We ran r2SCAN+rVV10 on Tl2Ag2USe4 in C2/m and found that its computed min. direct gap is 0.86 eV and its computed E_g (with SOC) is 0.59 eV.